Simulation summary

titanium cobalt arsenide TiCoAs (No. 62), (010) surface plane, 3.7 Å film by PBEsol+DMFT → electronic heat capacity coefficient 12.804 mJ/(mol K²)
Ga3AlO6 (R-3) by r2SCAN → constant-volume heat capacity at 50 K 13 J/(mol K), constant-volume heat capacity at 100 K 52 J/(mol K), constant-volume heat capacity at 200 K 131 J/(mol K), constant-volume heat capacity at 298 K 178 J/(mol K), constant-volume heat capacity at 600 K 227 J/(mol K), constant-volume heat capacity at 1000 K 241 J/(mol K)
Na2FeRuO6 (P21/c) by r2SCAN+U → distance to the convex hull 101 meV atom⁻¹, density of states at the Fermi level 0.27 per eV per atom, unenhanced Sommerfeld coefficient γ 6.3 mJ/(mol K²), density ρ 4.63 g/cm3
vanadium zirconium platinum sulfide VZrPtS6 (No. 156) by PBEsol+DMFT → electronic heat capacity coefficient 40.860 mJ/(mol K²)
Ca2Ga3Al (Fmmm) by r2SCAN → distance to the convex hull 36 meV atom⁻¹, cohesive energy per atom 3.22 eV/atom, density of states at the Fermi level 0.46 per eV per atom, unenhanced Sommerfeld coefficient γ 6.54 mJ/(mol K²), density ρ 3.77 g/cm3
titanium gallium bromide TiGaBr6 (No. 148) by PBEsol+DMFT → electronic heat capacity coefficient 9.008 mJ/(mol K²)
As1 Fe1 O1 (No. 14) by r2SCAN → distance to the convex hull 405 meV atom⁻¹, cohesive energy per atom 4.04 eV/atom, density of states at the Fermi level 0.21 per eV per atom, unenhanced Sommerfeld coefficient γ 1.47 mJ/(mol K²), density ρ 6.15 g/cm3
MnNi6Al (P4/mmm) by r2SCAN → distance to the convex hull 11 meV atom⁻¹, cohesive energy per atom 4.65 eV/atom, density of states at the Fermi level 0.53 per eV per atom, unenhanced Sommerfeld coefficient γ 10.00 mJ/(mol K²), density ρ 8.14 g/cm3
C1 Cr3 Ge1 (No. 63), double counting: fixed, bands: r2scan, kelvin: 600 by r2SCAN+DMFT at 600 K with a fixed double counting → spectral weight on magnetic ions normalised to the total at the poorer edge of the DMFT energy gap, assigned 0 if there is no gap or a broad band sets it 0.00 %, electronic heat capacity coefficient by DMFT 27.0 mJ/(mol K²)
Sr2HfIrO6 (C2/m) by r2SCAN → distance to the convex hull 5 meV atom⁻¹, cohesive energy per atom 6.16 eV/atom, density of states at the Fermi level 0.35 per eV per atom, unenhanced Sommerfeld coefficient γ 8.3 mJ/(mol K²), density ρ 8.24 g/cm3, DFT+SOC formation energy -2.762 eV/atom
Hf-Zn-Al compound Hf2Zn3Al (No. 69) by r2SCAN → distance to the convex hull 9 meV atom⁻¹, cohesive energy per atom 3.81 eV/atom, density of states at the Fermi level 0.39 per eV per atom, unenhanced Sommerfeld coefficient γ 5.52 mJ/(mol K²), density ρ 9.61 g/cm3, DFT+SOC formation energy -0.352 eV/atom
nickel gallium boride Ni20Ga3B6 (No. 225) by r2SCAN → constant-volume heat capacity at 50 K 93 J/(mol K), constant-volume heat capacity at 100 K 302 J/(mol K), constant-volume heat capacity at 200 K 525 J/(mol K), constant-volume heat capacity at 298 K 615 J/(mol K), constant-volume heat capacity at 600 K 693 J/(mol K), constant-volume heat capacity at 1000 K 710 J/(mol K)
magnesium hafnium oxide Mg2HfO4 (No. 12) by r2SCAN → lowest optical phonon frequency at Γ (imaginary shown as negative) 145.7 cm⁻¹, mean coefficient of linear thermal expansion at room temperature 6.891 ppm/°C, Grüneisen parameter at room temperature 1.233, heat capacity at room temperature under constant pressure 129.99 J/(mol K), S(298.15 K) 120.26 J/(mol K)
magnesium niobium boride MgNb2B6 (No. 191) by r2SCAN → lowest optical phonon frequency at Γ (imaginary shown as negative) 237.9 cm⁻¹, mean coefficient of linear thermal expansion at room temperature 5.716 ppm/°C, Grüneisen parameter at room temperature 1.522, heat capacity at room temperature under constant pressure 141.12 J/(mol K), S(298.15 K) 102.78 J/(mol K)
rubidium vanadium telluride RbV5Te8 (No. 12) by r2SCAN+rVV10 → distance to the convex hull 0.0 meV atom⁻¹, cohesive energy per atom 3.91 eV/atom, density of states at the Fermi level 0.36 per eV per atom, unenhanced Sommerfeld coefficient γ 12.0 mJ/(mol K²), density ρ 6.05 g/cm3, DFT+SOC formation energy -0.649 eV/atom
Pd-Al-Sn compound Pd8AlSn2 (No. 71) by r2SCAN → distance to the convex hull 58 meV atom⁻¹, cohesive energy per atom 4.43 eV/atom, density of states at the Fermi level 0.29 per eV per atom, unenhanced Sommerfeld coefficient γ 7.6 mJ/(mol K²), density ρ 10.38 g/cm3, DFT+SOC formation energy -0.526 eV/atom